[hybrid DFT (HSE06)] Cs2PSe5 (space group P-1), (101) surface, ending in Cs over 3 Se, from the bulk band edges: surface electron affinity χ = 2.33 eV
[DFT (r2SCAN)] Sr3Pd2Au2Sn4 (space group Immm): Sr 4d projected DOS at the Fermi level (states/eV per Sr atom) = 0.47, Pd 4d projected DOS at the Fermi level (states/eV per Pd atom) = 0.33, Au 5d projected DOS at the Fermi level (states/eV per Au atom) = 0.076, Sn 5s projected DOS at the Fermi level (states/eV per Sn atom) = 0.043, Sn 5p projected DOS at the Fermi level (states/eV per Sn atom) = 0.60
[DFT (r2SCAN)] B2 PdBe (space group Pm-3m), (211) surface: workfunction = 4.62 eV
[hybrid DFT (HSE06)] wurtzite GaN, P–Be complex (P_N–Beᵢ): binding energy Eb (P_N⁰ + Beᵢ²⁺ ⇌ (P_N–Beᵢ)²⁺, positive = bound) = 0.07 eV